With r²SCAN, we obtain for orthorhombic Ta6CrOsRu4 (Immm, No. 71) (at 6 GPa) a longest Ru bond length in the first coordination shell of 3.184 Å and a change in cell volume of -2.106 %.